Calculated properties

compound & functional & unit cell volume [Å³] & number of formula units Z & volume per atom [Å³] \\
\hline
beta1-Ni3Si & DFT-r2SCAN & 41.61 & 1 & 10.40 \\